Compound & Symmetry & Method & Volume of the conventional unit cell (4 atoms) [Å³] \\
\hline
TaHfN$_2$ & P$\bar{6}$m2, No. 187 & r2SCAN & 44.22 \\